Simulation summary

## Ti12FeCo3 (C2/m)
EAM (force field) results
cell volume: 512.0 Å³
number of formula units Z: 2

## B3 beryllium telluride
GFN1-xTB (tight binding) results
volume of the conventional unit cell (Z = 4): 171.4 Å³
volume per atom: 21.42 Å³

## BaSrGa4 (F-43m)
DFT (PBEsol) results
volume of the conventional unit cell: 550.2 Å³
number of atoms in the cell: 24

## LiBPO₄F (P2₁)
r2SCAN meta-GGA results
cell volume: 182.9 Å³
number of formula units Z: 2
volume per atom: 11.43 Å³

## Ba₄BiP₃O₁₀ (P1)
SevenNet-0+D3(BJ) (machine-learned potential) results
cell volume V: 319.6 Å³
number of formula units Z: 1
volume per atom: 17.76 Å³

## CsCl-type cobalt monosilicide (Pm-3m)
revPBE results
conventional cell volume: 21.86 Å³
number of formula units Z: 1

## Sc₃Cu₂Al (P4/mmm)
r2SCAN meta-GGA results
unit-cell volume: 106.6 Å³
number of formula units Z: 1

## CsK₂Br₃ (P-3m1)
N12 results
unit cell volume (6 atoms): 242.0 Å³
volume per atom: 40.33 Å³

## ilmenite-type zinc tin trioxide (R-3)
HSE06 hybrid DFT results
volume of the conventional unit cell (hexagonal axes): 344.1 Å³
number of formula units Z: 6

## BaSrZn (F-43m)
MS-B86bl results
volume of the unit cell (12 atoms): 534.5 Å³

## hcp cobalt metal (P6₃/mmc)
revPBE results
volume of the conventional unit cell (2 atoms): 22.19 Å³

## SrO2 (C2/c)
MACE-MPA-0 (machine-learned potential) results
conventional cell volume: 187.0 Å³
number of atoms in the cell: 12

## Pt₃Sn₂ (Ibam)
r2SCAN meta-GGA results
volume of the unit cell (Z = 4): 379.8 Å³

## Ir₃Si (I4/mcm)
r2SCAN meta-GGA results
cell volume V: 220.6 Å³
number of formula units Z: 4

## Sc2Ag2C (R-3m)
r2SCAN meta-GGA results
unit cell volume (hexagonal axes, 15 atoms): 259.3 Å³
volume per atom: 17.29 Å³

## NiCdSb₄ (P2₁/c)
WC results
conventional cell volume: 284.8 Å³
number of atoms in the cell: 12